Crystal  Method  E − E_start [eV]
HfO2: polar orthorhombic HfO2 with 4 C and 1 N added, and 3 O removed, in charge state +1, structure 6e3ebc  Ours   (PBEsol)  -6.20
Si: the Si(001) surface with 1 C, 2 Si and 2 H added, structure 4456b7  Ours   (PBEsol)  -3.37
GaAs supercell with 1 extra As, 1 extra Zn, 1 extra H and 2 missing Ga (net charge −2, structure 293294)  Ours   (PBEsol)  -0.68
SiC: 4H-SiC with 1 N and 1 H added, structure fb60a1  Ours   (PBEsol)  -0.95
MoS2: monolayer MoS2 with 2 Mo and 1 Pd added, structure 46e734  Ours   (PBEsol)  1.24
SiO2: α-quartz with 1 O and 1 P added, and 1 Si removed, in charge state +1, structure 3d19b7  Ours   (PBEsol)  -2.35
Al2O3: α-Al2O3 with 1 C and 1 H added, and 1 Al and 2 O removed, in charge state +2, structure 9c46ce  Ours   (PBEsol)  -1.17
MgO: MgO with 1 B, 1 O and 2 H added, and 2 Mg removed, in charge state −1, structure f8a0fe  Ours   (PBEsol)  -6.81